Calculated properties

| crystal | space group | method | remark | result |
|---|---|---|---|---|
| MgZnSi4O10 | Amm2 | SevenNet-0 (machine-learned potential) | - | cell volume 313.3 Å³; number of formula units Z 2; volume per atom 9.790 Å³ |
| K$_{3}$AsO$_{3}$S | R3c | DFT-r2SCAN | - | cell volume (hexagonal axes) 1031 Å³; number of atoms in the cell 48 |
| Y$_{2}$Rh$_{3}$In$_{5}$ | Cmc2$_{1}$ | r2SCAN+rVV10 | - | cell volume (Z = 4) 827.2 Å³ |
| Ca$_{2}$NiAu | P$\bar{1}$ | DFT-r2SCAN | - | cell volume (Z = 2) 188.9 Å³ |
| CdHgSnSiP$_{4}$ | Ama2 | SG4 | - | cell volume 731.6 Å³; number of formula units Z 4; volume per atom 22.86 Å³ |
| O3-NaCrO$_{2}$ | R$\bar{3}$m | DFT (LDA) | not the ground state | cell volume (hexagonal axes, 12 atoms) 116.2 Å³ |
| WNi$_{6}$Sn | P4/mmm | rVV10 | - | cell volume 102.2 Å³; number of atoms in the cell 8 |
| MgNb$_{3}$ | Pm$\bar{3}$n | PET-MAD-S 1.6 (machine-learned potential) | - | cell volume (8 atoms) 148.5 Å³ |
| Zr$_{4}$CoN$_{2}$ | Cmcm | DFT-r2SCAN | - | cell volume 420.6 Å³; number of atoms in the cell 28 |
| Hf$_{2}$TaTe$_{6}$ | C2/m | r2SCAN+D3(BJ) | - | cell volume 540.6 Å³; number of formula units Z 2 |
| Ca$_{5}$Zn$_{4}$Ge | P4/mmm | DFT-r2SCAN | - | cell volume 242.1 Å³; number of atoms in the cell 10 |
| Sc$_{2}$LiCu$_{2}$ | I4/mmm | DFT-PBEsol | - | cell volume 170.1 Å³; number of formula units Z 2 |
| MnBr$_{2}$ | I$\bar{4}$2d | r2SCAN+rVV10 | - | cell volume (Z = 4) 362.6 Å³ |
| Ba$_{2}$ZrFeO$_{6}$ | Fm$\bar{3}$m | BEEF-vdW | - | cell volume 555.0 Å³; number of atoms in the cell 40 |
| SiGe | P3m1 | PET-MAD-S 1.6 (machine-learned potential) | - | cell volume 214.1 Å³; number of formula units Z 5 |
| NaSH | P21/m | PET-OMAD-S+D3(BJ) (machine-learned potential) | - | cell volume (6 atoms) 92.75 Å³ |
| WCrNi | Imma | DFT-PBEsol | - | cell volume (12 atoms) 147.0 Å³; volume per atom 12.25 Å³ |
| BaSm$_{2}$PtO$_{5}$ | P4/mbm | DFT-r2SCAN | - | cell volume (Z = 2) 264.8 Å³ |
| LiYPb$_{2}$ | P4/mmm | DFT-r2SCAN | - | cell volume (4 atoms) 102.0 Å³ |
| Mg$_{6}$SO$_{3}$Se$_{2}$ | P1 | DFT-HSE06 | - | cell volume 207.4 Å³; number of formula units Z 1; volume per atom 17.28 Å³ |
| Na$_{2}$GeS$_{3}$ | P2$_{1}$/c | DFT-r2SCAN | - | cell volume (24 atoms) 562.8 Å³ |
| BaAsP$_{2}$ | P$\bar{1}$ | DFT-PBEsol | - | cell volume (8 atoms) 198.6 Å³ |
| NaH3Se2O6 | P21/c | DFT-HSE06 | - | cell volume 305.5 Å³; number of formula units Z 2; volume per atom 12.73 Å³ |
| SrCdSb$_{2}$ | P4/nmm | PET-OMAD-S (machine-learned potential) | - | cell volume (Z = 2) 227.2 Å³ |
| MgZn$_{2}$S$_{2}$Se | P3m1 | DFT-PBE | - | cell volume (6 atoms) 133.6 Å³; volume per atom 22.26 Å³ |
| BaPdNpO$_{6}$ | P$\bar{3}$1c | DFT-r2SCAN | - | cell volume 292.5 Å³; number of formula units Z 2; volume per atom 16.25 Å³ |
| Mg$_{3}$SiGe$_{2}$N$_{6}$ | P31m | DFT-PBEsol | - | cell volume 139.0 Å³; number of atoms in the cell 12 |
| rock-salt PbSe | Fm$\bar{3}$m | DFT-r2SCAN | - | cell volume 234.9 Å³; number of atoms in the cell 8; volume per atom 29.36 Å³ |
| KIrS2 | R-3m | DFT-PBEsol | - | cell volume (hexagonal axes) 233.6 Å³; number of atoms in the cell 12 |
| cubic SiB$_{6}$ | - | DFT-r2SCAN | - | cell volume 70.48 Å³; number of formula units Z 1 |
| CdZn$_{3}$Se$_{4}$ | P3m1 | DFT-PBE | - | cell volume 200.3 Å³; number of atoms in the cell 8 |
| MnRuCoAl | F-43m | PET-OMat-S (machine-learned potential) | - | cell volume 199.1 Å³; number of atoms in the cell 16 |